Calculated properties

W2Mo3S10 (space group Cm), sheet, 2 layers | SevenNet-0+D3(BJ) (machine-learned potential) | cleavage energy 0.5 J/m2
tetragonal Ba-Zn compound Ba5Zn3 (space group P4/mmm, #123) | r2SCAN+rVV10 | plasma frequency 3.41 eV | rms Fermi velocity 4.21 ×10⁵ m/s | resistivity times mean free path 18.7 ×10⁻¹⁶ Ω m² | lowest plasma frequency 2.68 eV | highest plasma frequency 3.72 eV | resistivity times mean free path along best axis 15.3 ×10⁻¹⁶ Ω m²
La2CoC4 (space group Ibam) | r2SCAN | elastic constant (C11) 181 GPa | elastic constant (C12) 106 GPa | elastic constant (C13) 60.7 GPa | elastic constant (C22) 157 GPa | elastic constant (C23) 54.6 GPa | elastic constant (C33) 254 GPa
cubic Rh-Pd-Cu-Al compound RhPdCuAl (space group F-43m, #216), (111) plane strained biaxially by +3% | mBEEF | density of states within about 0.2 eV of the Fermi level 0.314 states/eV per atom | mean Fermi velocity 5.812 10⁵ m/s | energy relative to the unstrained cell 23.81 meV/atom | mean in-plane stress, positive in tension 9.920 GPa
interface between largely disordered HfNi and amorphous HfO2 | r2SCAN (remark: a learned potential made the glass) | work function of the parted electrode 3.510 eV | unrelaxed work of separation 4.393 J/m²
monoclinic SrB2O3F2 (space group P2_1, #4) | HSE06 | theoretical band gap 9.1 eV
orthorhombic Nb2Ru2CN2 (space group Imm2, #44) | HSE06 | volume 11 Å³/atom
PbTi2SnO6 (space group Amm2), -1.5% uniaxial strain along [100], other dimensions held | PBEsol (remark: doubtful) | mean electron mass 1.07 m_e
Ti3Te4 (space group C2/m), (20-1) surface, ending in Te over Te and Ti | r2SCAN+rVV10 | moment within spheres of topmost atoms (Ti) 0.63 μB
NbVW14 (space group Cmmm) | r2SCAN | plasma frequency 6.66 eV | rms Fermi velocity 8.64 ×10⁵ m/s | resistivity times mean free path 10.3 ×10⁻¹⁶ Ω m² | lowest plasma frequency 6.54 eV | highest plasma frequency 6.73 eV | resistivity times mean free path along best axis 10.0 ×10⁻¹⁶ Ω m²
rhombohedral Sc2AsSe (space group R-3m, #166) | TM | density of states within about 0.2 eV of the Fermi level 0.405 states/eV per atom | mean Fermi velocity 5.780 10⁵ m/s
tetragonal yttrium scandium indium carbide (Y2ScInC) (space group P4/mmm, #123) | r2SCAN | field gradient Vzz (Y) -19.6 ×10²¹ V/m² | field gradient's asymmetry (Y) 0.01 | field gradient Vzz (Sc) -11.9 ×10²¹ V/m² | field gradient's asymmetry (Sc) 0.00 | quadrupole coupling size (Sc) 63.4 MHz | highest NQR line (Sc) 13.6 MHz